Task: estimate the HSE result for Mg3Br4Cl2 [C2/m].
Answer: computed smallest valence-to-conduction band separation at the same k-point 5.96 eV

Task: estimate the r²SCAN result for NiCoO2 [R-3m].
Answer: computed smallest valence-to-conduction band separation at the same k-point 1.40 eV